Task: estimate the HSE06 hybrid DFT result for LuCmV2O8 (I-4m2).
Answer: theoretical least direct gap 3.98 eV and theoretical band gap with spin-orbit coupling 3.21 eV

Q: What does r²SCAN+rVV10 give for LiCuAsP3 (Pc)?
A: The shear modulus is 34 GPa and the Young's modulus is 86 GPa.

Task: estimate the HSE06 hybrid DFT result for the Mg2Te3O8(100) surface (C2/c) (top layer O, then Te, from the bulk band edges).
Answer: surface ionization energy 6.70 eV

Q: What does r2SCAN meta-GGA give for BaEr2CuO5 (Pnma)?
A: The bulk over shear modulus is 1.84, the longitudinal sound speed is 5.33 km/s, the transverse sound speed is 2.99 km/s, the mean sound speed is 3.33 km/s, the Debye temperature is 418 K and the minimum lattice thermal conductivity is 1.1 W/(m K).

Q: What does r²SCAN with HSE06 band edges give for F substituting for O (F_O) in triclinic bismuth orthoniobate (site 2i at 0.46 0.17 0.86) (remark: further charges may be stable)?
A: The emission width at 300 K (hole capture at charge 0) is 0.57 eV.

Task: estimate the r2SCAN meta-GGA result for delta-titanium dihydride.
Answer: nearest neighbours (Ti–H) 1.91 Å

Q: What does r2SCAN meta-GGA give for the lanthanum orthoniobate(010) surface (Cmc21)?
A: The surface energy is 0.76 J/m2.

Task: estimate the r2SCAN meta-GGA result for the neutral B vacancy (V_B) in CeB2C2 (P4/mbm) (B-rich).
Answer: unrelaxed formation energy 4.16 eV and change of net moment 0.0 μB